Ge3SiO8 [No. 154] | r²SCAN + spin-orbit coupling | r2SCAN gap with the coupling: 4.61 eV
LaVSn [No. 129] | r2SCAN | mean Bader basin volume (La): 26.7 Å³ | mean Bader basin volume (V): 16.6 Å³ | mean Bader basin volume (Sn): 38.8 Å³
Sr2BiO4 [No. 55] | r2SCAN | resistivity times mean free path along worst axis: 82.8 ×10⁻¹⁶ Ω m²
BaCu2Se2 [No. 62], vacant Ba site, in the growth that favours it most | r²SCAN with HSE06 band edges | formation energy with Fermi level in mid gap: -0.38 eV
BaNb2N4 [No. 9] | r2SCAN (remark: without LO-TO splitting) | highest zone-center phonon: 927 cm-1
LaPuBr6 [No. 147] | r2SCAN | largest spin moment on one atom: 5.027 μB
Sr2Ag3InGa4 [No. 115], neutral vacant Sr site, 30-atom cell | r²SCAN+SOC | density of states within about 0.4 eV of the Fermi level: 0.462 states/eV per atom
Sr4BiO(PO4)3 [No. 11] | r2SCAN | nearest neighbours (P–O): 1.53 Å | nearest neighbours (Bi–O): 2.02 Å | nearest neighbours (Sr–O): 2.43 Å
CaIrCuGe2 [I-4m2] | r2SCAN | nearest neighbours (Cu–Ge): 2.45 Å | nearest neighbours (Ir–Ge): 2.45 Å | nearest neighbours (Ca–Ge): 3.19 Å
2H-MoS2 [No. 194], at 600 K | r²SCAN+rVV10 | lattice thermal conductivity: 32 W/(m K) | isotopically pure lattice thermal conductivity: 35 W/(m K) | lattice thermal conductivity in 100 nm grains: 19 W/(m K) | lattice thermal diffusivity: 15 mm²/s | isochoric heat capacity: 2.17 MJ/(m³ K) | heat capacity weighted anharmonic linewidth percent of frequency: 0.48
CaFe2F10 [No. 7] | r²SCAN+U shifted to the HSE06 gap | refractive index at long wavelengths: 1.64 | electronic permittivity: 2.67 | refractive index at 589 nm: 1.68 | birefringence at long wavelengths: 0.165 | birefringence at 589 nm: 0.184 | Abbe number: 17
U(PO4)F2 [Pmmn] | r²SCAN+rVV10 | volume: 17 Å³/atom
Cu3Au3Zn [P63/m] | r2SCAN | quadrupole coupling size (Zn): 2.20 MHz | highest NQR line (Zn): 0.661 MHz
Sr6ScGa(BO3)6 [No. 148], at 300 K | r2SCAN | frequency below which heat is carried (50%): 59 cm-1 | frequency below which heat is carried (90%): 156 cm-1
BaGe2As2 [No. 105], Se replacing As, 1 in 16 | r2SCAN | substitution energy: -0.2 eV
Sr4CdMn2O9 [No. 150], temperature: 300 | Boltzmann equation in PET-OMat, on a structure that the potential relaxed and DFT didn't | mean lattice thermal conductivity at 300 K by the Boltzmann equation in a learned potential: 2.13 W/(m K) | lattice thermal conductivity in its best direction at 300 K by the Boltzmann equation in a learned potential: 3.28 W/(m K) | lattice thermal conductivity in its worst direction at 300 K by the Boltzmann equation in a learned potential: 1.56 W/(m K) | ratio of the best direction's lattice thermal conductivity to the worst's at 300 K by the Boltzmann equation in a learned potential: 2.11 | mean lattice thermal conductivity with one isotope of each element at 300 K by the Boltzmann equation in a learned potential: 2.14 W/(m K) | mean width of the phonons, as a share of their frequency, at 300 K by the Boltzmann equation in a learned potential: 3.09 %